{"compound": "CoNiRh4Ga2 intermetallic", "space_group": "P4/mmm, #123", "method": "r2SCAN meta-GGA", "real dielectric function ε1(633 nm)": 3.9, "imaginary relative permittivity (2nk) at 633 nm": 30}
{"compound": "V6BP2", "space_group": "P-62m", "method": "r2SCAN meta-GGA", "real dielectric function ε1(633 nm)": -2.4, "imaginary relative permittivity (2nk) at 633 nm": 29}
{"compound": "magnesium titanium iridium silicide (Mg2TiIr5Si2)", "space_group": "P4/mbm, #127", "method": "r2SCAN meta-GGA", "real dielectric function ε1(633 nm)": 8.2, "imaginary relative permittivity (2nk) at 633 nm": 19}
{"compound": "CaYCuGa", "space_group": "F-43m", "method": "r2SCAN meta-GGA", "real dielectric function ε1(633 nm)": 3.8, "imaginary relative permittivity (2nk) at 633 nm": 13}